Task: estimate the r2SCAN result for Ca<sub>2</sub>RhGe<sub>2</sub> (C2/m).
Answer: states at the Fermi level per eV per atom of its element (Ca 3d) 0.26, states at the Fermi level per eV per atom of its element (Rh 4d) 0.45, states at the Fermi level per eV per atom of its element (Ge 4s) 0.019 and states at the Fermi level per eV per atom of its element (Ge 4p) 0.36

Q: What does r2SCAN give for ScRh<sub>2</sub>Zn (Fm-3m)?
A: The bulk modulus is 169 GPa.